Computed values

We ran r²SCAN+rVV10 on CaCo3ZnAl (P2/m) and found that its net magnetization is 0.7 Bohr magnetons per atom.